Simulation summary

Mg₂Zr₂CuAgAu₂ [No. 115] was studied in r2SCAN, where its nearest neighbours (Zr–Au) equals 2.82 Å, its nearest neighbours (Zr–Cu) equals 2.82 Å, its nearest neighbours (Mg–Au) equals 2.86 Å, its nearest neighbours (Mg–Cu) equals 2.86 Å and its nearest neighbours (Mg–Ag) equals 2.87 Å. LiAuF4 [C2/c] was studied in r2SCAN, where its nearest neighbours (Au–F) equals 1.93 Å and its nearest neighbours (Li–F) equals 1.95 Å.